- C₁₂H₁₄N₂O₆P₂Zn (#2): r2SCAN+rVV10 electron mass within layers 7.4 m_e, electron density of states mass 11 m_e, effective density of conduction states at 300 K 9.8e+20 per cm³, distance to the next conduction band 0.05 eV, hole mass 5.5 m_e, hole mass within layers 3.8 m_e
- K(NH₃)₂Br (#15): r2SCAN+rVV10 electron mass within layers 0.43 m_e, electron density of states mass 0.43 m_e, effective density of conduction states at 300 K 7.1e+18 per cm³, distance to the next conduction band 2.44 eV, hole mass 5.8 m_e, hole mass within layers 8.4 m_e
- C10H14N2O8P2Zn2 (P21/c): r2SCAN+rVV10 electron mass within layers 6.9 m_e, electron density of states mass 11 m_e, effective density of conduction states at 300 K 9e+20 per cm³, distance to the next conduction band 0.00 eV, hole density of states mass 22 m_e, effective density of valence states at 300 K 2.5e+21 per cm³
- K₂SiO₂(OH)₂·5H₂O (#4): r2SCAN+rVV10 electron mass within layers 0.51 m_e, electron density of states mass 0.51 m_e, effective density of conduction states at 300 K 9.2e+18 per cm³, distance to the next conduction band 1.04 eV, hole mass 12 m_e, hole mass within layers 24 m_e
- Sn2SiF8 (C2/m): r2SCAN+rVV10 electron mass within layers 5.1 m_e, electron density of states mass 3.3 m_e, effective density of conduction states at 300 K 1.5e+20 per cm³, distance to the next conduction band 0.48 eV, hole mass 3.1 m_e, hole mass within layers 6.8 m_e
- Ag₃Br₂Cl₄ (#12): r2SCAN+rVV10 electron mass within layers 4.0 m_e, electron density of states mass 4.4 m_e, effective density of conduction states at 300 K 2.3e+20 per cm³, distance to the next conduction band of its spin 0.94 eV, hole mass 1.6 m_e, hole mass within layers 1.3 m_e
- Sc(NO₃)₃ (#14): r2SCAN+rVV10 electron mass within layers 2.8 m_e, electron density of states mass 4.1 m_e, effective density of conduction states at 300 K 2.1e+20 per cm³, distance to the next conduction band 0.02 eV, hole mass 8.9 m_e, hole mass within layers 10 m_e
- HfGe₂F₈ (#12): r2SCAN+rVV10 electron mass within layers 1.2 m_e, electron density of states mass 3.6 m_e, effective density of conduction states at 300 K 1.7e+20 per cm³, distance to the next conduction band 0.30 eV, hole mass 2.6 m_e, hole mass within layers 2.7 m_e
- VICl (#12): r2SCAN+U+rVV10 electron mass within layers 2.2 m_e, electron density of states mass 2.9 m_e, effective density of conduction states at 300 K 1.3e+20 per cm³, distance to the next conduction band of its spin 0.01 eV, hole mass 11 m_e, hole mass within layers 10 m_e
- C₆H₆N₄Ni (#60): r2SCAN+rVV10 electron mass within layers 0.87 m_e, electron density of states mass 2.6 m_e, effective density of conduction states at 300 K 1e+20 per cm³, distance to the next conduction band 0.00 eV, hole density of states mass 32 m_e, effective density of valence states at 300 K 4.6e+21 per cm³
- stannous metaphosphate (#14): r2SCAN+rVV10 electron mass within layers 1.7 m_e, electron density of states mass 2.6 m_e, effective density of conduction states at 300 K 1e+20 per cm³, distance to the next conduction band 0.00 eV, hole mass 5.0 m_e, hole mass within layers 4.3 m_e
- NaCSO3Cl3·H2O (P21/c): r2SCAN+rVV10 electron mass within layers 4.2 m_e, electron density of states mass 8.6 m_e, effective density of conduction states at 300 K 6.3e+20 per cm³, distance to the next conduction band 0.00 eV, hole mass 22 m_e, hole mass within layers 18 m_e